Calculated properties

With r2SCAN+rVV10, we obtain for C12H5N18 (space group P-1) (remark: the magnetic order is undecided) a maximum on-site magnetic moment of 0.14 μB, a net magnetization of 0.04 T and an absolute spin polarisation at the Fermi level of 98 %. Calculations on Cu2 S3 Ti1 (space group C2/m) with DFT-r2SCAN yield a square root of the a-axis mean-square displacement of S at 298 K of 0.092 Å, an rms displacement of S along the b axis at 298 K of 0.091 Å and a root-mean-square displacement of sulfur along the c axis at 298 K of 0.091 Å. Calculations on Mg5 O30 Ti13 (space group Cm) with r2SCAN+U yield an energy above the convex hull of 0.0 meV per atom and a theoretical density of 3.69 g/cm3. With r2SCAN+D3(BJ), we obtain for Zr3S5Te (space group P3m1) (at 3 GPa) a volume per atom of 22.3 Å^3/atom.